Computed values

HSE predicts that farringtonite-type Co3P2O8 (P21/c) has a unit cell volume (26 atoms) of 322.9 Å³.
r²SCAN gives NiCo2TiSi4 (Pm) a unit cell volume of 99.88 Å³ and a number of formula units Z of 1.
SevenNet-0+D3(BJ) (machine-learned potential) predicts that TbKS2 (R-3m) has a unit cell volume (hexagonal axes) of 305.7 Å³ and a number of atoms in the cell of 12.
HSE predicts that CaCs2GeF6 (Fm-3m) has a unit cell volume (40 atoms) of 748.8 Å³.